GGA-PBE run on tetragonal strontium titanate finished: unit cell volume (Z = 4) = 243.9 Å³
rev-vdW-DF2 run on C16 Zr₂Ni finished: unit cell volume = 216.4 Å³, number of formula units Z = 4
PET-MAD-S 1.6 (machine-learned potential) run on Ga3P2Sb [P3m1] finished: volume of the unit cell (6 atoms) = 137.5 Å³, volume per atom = 22.92 Å³
GGA-PBEsol run on Cu₂GeO₂ [C2/c, #15] finished: unit cell volume = 247.6 Å³, number of formula units Z = 4
r2SCAN+rVV10 run on Cu3Ag [P-6m2] finished: cell volume V = 51.89 Å³, number of atoms in the cell = 4
MACE-MPA-0 (machine-learned potential) run on YMnGe₂ (yttrium manganese germanide) [Cmcm, #63] (remark: not the ground state) finished: conventional cell volume (16 atoms) = 311.0 Å³
revTPSS run on Magnéli phase tetravanadium heptoxide finished: unit cell volume (22 atoms) = 221.1 Å³
r²SCAN run on Sc₂FeGa₃ intermetallic [P6₃/mmc, #194] finished: cell volume V = 197.9 Å³, number of formula units Z = 2
HSE run on Zn₃STe₂ [Imm2, #44] finished: unit-cell volume (Z = 2) = 308.4 Å³
r2SCAN+rVV10 run on W₄S₃O₅ [Cm, #8] finished: unit-cell volume = 352.5 Å³, number of atoms in the cell = 24
r²SCAN run on Eu₂NF₂ [P3m1, #156] finished: unit cell volume = 79.50 Å³, number of formula units Z = 1
r2SCAN+SOC run on Ti₄Si₃Pt [Cmmm, #65] finished: volume of the unit cell = 231.5 Å³, number of atoms in the cell = 16
SevenNet-0 (machine-learned potential) run on MnRu₂Sb (manganese ruthenium antimonide) [Fm3̄m, #225] finished: volume of the conventional unit cell = 244.4 Å³, number of atoms in the cell = 16
GGA-PBE run on Al₆Sb₄AsP [C222, #21] finished: cell volume (Z = 2) = 656.1 Å³, volume per atom = 27.34 Å³
MACE-MPA-0 (machine-learned potential) run on cubic barium sulfate finished: unit cell volume = 402.0 Å³, number of formula units Z = 4, volume per atom = 16.75 Å³
GGA-PBEsol run on PbBeGeO₄ [I4̄, #82] finished: conventional cell volume = 188.4 Å³, number of formula units Z = 2